{"compound": "B2 CoFe", "method": "DFT (LDA)", "net magnetic moment [μB/formula unit]": 4.32}
{"compound": "MgPb5", "space_group": "R-3c", "method": "DFT (r2SCAN)", "magnetic moment [μB per formula unit]": 0.00}
{"compound": "IrW", "space_group": "Pnma, no. 62", "method": "DFT (PBE)", "total spin moment [μB/formula unit]": 0.00}
{"compound": "MoF5", "space_group": "C2/m", "method": "HSEsol", "remark": "it relaxed far from the starting structure", "total spin moment [μB per formula unit]": 0.00}
{"compound": "La3CS2", "space_group": "Fddd", "method": "DFT (r2SCAN)", "net magnetisation [μB per formula unit]": 0.00}
{"compound": "Cs₄O₄C", "space_group": "Cmc2₁, no. 36", "method": "DFT (r2SCAN)", "net moment [μB/formula unit]": 0.00}
{"compound": "NiSO₃", "space_group": "Pnma, no. 62", "method": "DFT (r2SCAN)", "net magnetic moment [μB per formula unit]": 0.00}
{"compound": "monoclinic WZnSr₂O₆", "method": "r²SCAN+rVV10", "net magnetic moment [μB per formula unit]": 0.00}